DFT results

Q: What does r²SCAN give for Pd1 Sn4 in Ccce, no. 68?
A: The C44 is 19.7 GPa, the C55 is 33.1 GPa and the C66 is 24.8 GPa.

Q: What does r2SCAN+rVV10 give for C₈H₁₆Cu₄I₄S₄ in P4/n, no. 85?
A: The C11 is 27.2 GPa, the C12 is 11.5 GPa, the C13 is 6.7 GPa, the C33 is 28.5 GPa, the C44 is 6.7 GPa and the C66 is 17.5 GPa.

Q: What does r2SCAN+rVV10 give for NaCaNpBr6 in P-31c?
A: The energy above hull (E_hull) is 46 meV atom⁻¹, the cohesive energy E_c is 3.89 eV atom⁻¹, the ρ is 4.37 g/cm^3 and the ΔH_f (incl. SOC) is -1.961 eV atom⁻¹.

Q: What does r²SCAN give for a (103) slab of Nb2 Si1 in I4/mcm, no. 140?
A: The γ_surf is 2.65 J m⁻².